Simulation summary

r²SCAN+rVV10 predicts that amorphous Zr31Hf28Ta23Ti18 oxide (remark: a learned potential made the glass) has a mean Born charge (Hf) of 5.21 e, a mean Born charge (O) of -2.53 e, a mean Born charge (Ta) of 5.97 e, a mean Born charge (Ti) of 4.91 e and a mean Born charge (Zr) of 5.28 e. r²SCAN+rVV10 gives a-La2O3-SiO2-Al2O3 (28.7 mol% La2O3 and 18.4 mol% Al2O3, balance SiO2) (remark: a learned potential made the glass) a mean Born charge (Al) of 2.73 e, a mean Born charge (La) of 3.98 e, a mean Born charge (O) of -2.00 e and a mean Born charge (Si) of 3.16 e. r²SCAN+rVV10 predicts that a-B0.5Si0.5O1.5N0.17 (remark: a learned potential made the glass; the cells have voids) has a mean Born charge (B) of 2.17 e, a mean Born charge (N) of -1.83 e, a mean Born charge (O) of -1.60 e and a mean Born charge (Si) of 3.24 e. r²SCAN+rVV10 gives a-Bi2O3-Nb2O5-Al2O3 (25 mol% Nb2O5 and 12 mol% Al2O3, balance Bi2O3) (remark: a learned potential made the glass) a mean Born charge (Al) of 2.98 e, a mean Born charge (Bi) of 4.12 e, a mean Born charge (Nb) of 5.73 e and a mean Born charge (O) of -2.50 e. r²SCAN+rVV10 gives amorphous MgO-doped Al2O3 (24.6 mol% MgO) (remark: a learned potential made the glass) a mean Born charge (Al) of 2.72 e, a mean Born charge (Mg) of 2.04 e and a mean Born charge (O) of -1.84 e. r²SCAN+rVV10 predicts that a-Si0.82B0.18O0.24N1.11 (remark: a learned potential made the glass) has a mean Born charge (B) of 2.11 e, a mean Born charge (N) of -2.35 e, a mean Born charge (O) of -1.99 e and a mean Born charge (Si) of 3.31 e. r²SCAN+rVV10 gives a-As30Te26S24Se20 (remark: a learned potential made the glass) a mean Born charge (As) of 1.92 e, a mean Born charge (S) of -1.53 e, a mean Born charge (Se) of -1.17 e and a mean Born charge (Te) of 0.15 e. r²SCAN+rVV10 gives a-La2O3-GeO2-TeO2 (22 mol% La2O3 and 11 mol% GeO2, balance TeO2) (remark: a learned potential made the glass) a mean Born charge (Ge) of 3.46 e, a mean Born charge (La) of 4.30 e, a mean Born charge (O) of -2.12 e and a mean Born charge (Te) of 3.65 e.